Calculated properties

We ran DFT-r2SCAN on MgHfNi4 (space group F-43m, #216) and found that its average interband ε2 from 800 to 2500 nm is 55.2, its average C_abs/V of a small sphere in water (λ = 700–1350 nm) is 4.0 μm² per μm³ and its average C_abs/V of a small sphere in water (λ = 400–700 nm) is 16.8 μm² per μm³.